Calculations on chalcopyrite ZnGeSb2 with r2SCAN+rVV10 yield a conventional cell volume of 448.8 Å³, a number of atoms in the cell of 16 and a volume per atom of 28.05 Å³.
Calculations on silver indium sulfide [P3m1, No. 156] with r²SCAN yield a volume of the conventional unit cell (4 atoms) of 99.49 Å³.
With PET-MAD-S 1.6 (machine-learned potential), we obtain for 21R-silicon carbide a unit cell volume (hexagonal axes, 42 atoms) of 434.7 Å³.
Calculations on TiNiGa [P-62m] with GGA-PBEsol yield a conventional cell volume (9 atoms) of 121.4 Å³ and a volume per atom of 13.49 Å³.
With rev-vdW-DF2, we obtain for Pb3Y5 [P63/mcm, No. 193] a unit-cell volume (Z = 2) of 463.0 Å³.
Calculations on Al8Ga4PtAgLa2 [I4/mmm, No. 139] with r²SCAN yield a cell volume (Z = 2) of 614.3 Å³.
Calculations on Hf6GeBi2 [P-6, No. 174] with GGA-PBEsol yield a unit cell volume of 194.3 Å³, a number of atoms in the cell of 9 and a volume per atom of 21.59 Å³.
Calculations on Ti2ZrN [Cmmm, No. 65] with OFR2 yield a conventional cell volume of 119.4 Å³ and a number of formula units Z of 2.
With r²SCAN, we obtain for Tc4Li2O9 [P-3c1, No. 165] a unit-cell volume (Z = 2) of 315.6 Å³.
With r²SCAN, we obtain for Ir4SnCeBa8O24 [R-3m, No. 166] a unit cell volume (hexagonal axes) of 1645 Å³, a number of atoms in the cell of 114 and a volume per atom of 14.43 Å³.
With r²SCAN, we obtain for Sc4As2PSe [P4/mmm, No. 123] a cell volume of 159.7 Å³ and a number of formula units Z of 1.
Calculations on delafossite silver aluminate [R-3m, No. 166] with GGA-PBEsol yield a unit cell volume (hexagonal axes) of 131.4 Å³, a number of atoms in the cell of 12 and a volume per atom of 10.95 Å³.
With GGA-PBE, we obtain for AuLiB2Si2 [P-3m1, No. 164] a unit-cell volume of 81.09 Å³ and a number of formula units Z of 1.
Calculations on antiperovskite PbSr3O with LAK yield a unit cell volume (Z = 1) of 143.4 Å³.
With MACE-MPA-0 (machine-learned potential), we obtain for Tl6PtSr [P4/mmm, No. 123] (remark: doubtful: it relaxed to a cell whose proportions differ from the given one's by over 8%) a conventional cell volume of 250.3 Å³ and a number of formula units Z of 1.
With r²SCAN, we obtain for ScGa5(BO3)6 [P-3] a unit cell volume (Z = 1) of 264.0 Å³.
Calculations on hafnium silicate [I41/amd, No. 141] with r²SCAN yield a cell volume V (24 atoms) of 258.6 Å³ and a volume per atom of 10.77 Å³.
Calculations on Cd6Si2NF [Fm-3m, No. 225] with WC yield a unit cell volume of 753.8 Å³ and a number of atoms in the cell of 40.
Calculations on In3AgRbCsTe6 [C2/c, No. 15] with r²SCAN yield a unit cell volume of 3859 Å³, a number of formula units Z of 8 and a volume per atom of 40.20 Å³.
Calculations on Bi3Te2Se [P-3m1] with r2SCAN+rVV10 yield a cell volume V of 398.5 Å³, a number of atoms in the cell of 12 and a volume per atom of 33.21 Å³.
Calculations on Sc2LiCs3Cl9 [P-3m1, No. 164] with r2SCAN+rVV10 yield a volume of the unit cell (Z = 1) of 399.9 Å³.
With GGA-PBEsol, we obtain for TiIr3 [I4/mmm] a unit cell volume (Z = 2) of 113.2 Å³.
Calculations on Ge6Si65Sb4 [R3, No. 146] with HSE yield a unit cell volume (hexagonal axes, Z = 3) of 4707 Å³.
With r²SCAN, we obtain for Sn5S2SeTe2 [I4mm, No. 107] a unit-cell volume (20 atoms) of 584.2 Å³.